Calculated properties

According to r²SCAN+U, orthorhombic calcium chromite [Pmmn] has an E_hull of 11 meV per atom and a mass per unit volume of 4.22 g/cc. Experiment gives CaCr2O4 (phase not stated) a density of 4.8 g/cm³ (pycnometry).
According to r²SCAN+U+rVV10, Cr2VI6 [C2/m] has an E_hull of 15 meV per atom, a mass per unit volume of 5.07 g/cc and a DFT+SOC formation energy of -0.605 eV per atom.
At the r²SCAN+U level, monoclinic PuCdPb2O6 [C2/m] shows an E_hull of 104 meV per atom and a mass per unit volume of 9.25 g/cc.
According to r²SCAN+rVV10, CaAgBiCl6 [P-31c] has an E_hull of 22 meV per atom, a cohesive energy per atom of 3.37 eV per atom, a mass per unit volume of 3.90 g/cc and a DFT+SOC formation energy of -1.561 eV per atom.